First-principles data

At the DD-RSH-CAM level, an aluminum antisite on the germanium site in tetragonal Al1 Cu1 Ge1 S4 (I-4, tetragonal) (remark: further charges may be stable) shows a (0/−) thermodynamic transition level above the valence band edge of 1.66 eV and a (0/−) thermodynamic transition level below the conduction band edge of 2.01 eV.
At the r2SCAN with HSE06 band edges level, carbon substituting for oxygen in calcite-type scandium orthoborate shows a (4+/3+) thermodynamic transition level above the valence band edge of 1.41 eV, a (4+/3+) thermodynamic transition level below the conduction band edge of 4.89 eV, a (3+/2+) thermodynamic transition level above the valence band edge of 1.99 eV, a (3+/2+) thermodynamic transition level below the conduction band edge of 4.31 eV, a (2+/+) thermodynamic transition level above the valence band edge of 2.97 eV and a (2+/+) thermodynamic transition level below the conduction band edge of 3.32 eV.
According to HSE06 hybrid DFT, a complex of oxygen substituting for carbon and fluorine in an interstitial position in 4H-carborundum has a (+/0) thermodynamic transition level above the valence band edge of 2.87 eV and a (+/0) thermodynamic transition level below the conduction band edge of 0.27 eV.
According to DD-RSH-CAM, potassium substituting for barium in monoclinic Ba2 La1 O6 Ta1 (P21/c, monoclinic) has a (+/−) thermodynamic transition level above the valence band edge of 1.78 eV and a (+/−) thermodynamic transition level below the conduction band edge of 4.54 eV.
According to HSE06 hybrid DFT, a vacancy on the oxygen sublattice in trigonal I6 Li2 O18 Pt1 (P3, trigonal) (site 3d at 0.22 0.12 0.22) has a (2+/0) thermodynamic transition level above the valence band edge of 1.42 eV and a (2+/0) thermodynamic transition level below the conduction band edge of 2.12 eV.
At the HSE06 hybrid DFT level, Zn on Ga's site in Ba2MgGa2P4 (C2/m) shows a (+/−) thermodynamic transition level above the valence band edge of 0.56 eV and a (+/−) thermodynamic transition level below the conduction band edge of 0.36 eV.
At the DD-RSH-CAM level, interstitial S in Mg4P6N12S (I-43m) shows a (0/−) thermodynamic transition level above the valence band edge of 5.44 eV, a (0/−) thermodynamic transition level below the conduction band edge of 2.13 eV, a (−/2−) thermodynamic transition level above the valence band edge of 5.80 eV and a (−/2−) thermodynamic transition level below the conduction band edge of 1.76 eV.
According to HSE06 hybrid DFT, hydrogen in an interstitial position in chalcopyrite zinc tin nitride (I-42d, tetragonal) has a (+/0) thermodynamic transition level above the valence band edge of 1.17 eV and a (+/0) thermodynamic transition level below the conduction band edge of 0.00 eV.